{"compound": "hexagonal Ag3Cu", "space_group": "P63/mmc, #194", "method": "r²SCAN+rVV10", "cell volume V [Å³]": 125.8, "number of atoms in the cell": 8, "volume per atom [Å³]": 15.72}
{"compound": "orthorhombic FeO4TiTl", "space_group": "Pnma, #62", "method": "PBE+U", "unit cell volume [Å³]": 369.9, "number of formula units Z": 4}
{"compound": "triclinic C8H8Cl2CuNO2", "space_group": "P-1, #2", "method": "r²SCAN+rVV10", "unit cell volume (44 atoms) [Å³]": 477.4}
{"compound": "Sr2Rh4NiSb3", "space_group": "P-4m2", "method": "MACE-MPA-0 (machine-learned potential)", "volume of the unit cell (10 atoms) [Å³]": 210.9}